First-principles data

Within MACE-MPA-0 (machine-learned potential), ZrNbGe (P4/nmm, no. 129) is found to have a heat of formation of -0.71 eV/atom.
MgAl3SiP5 (P21, no. 4) was studied in DD-r²SCANH, where its excess of the smallest direct bandgap over the fundamental bandgap at the DD-r2SCANH level equals 0.00 eV.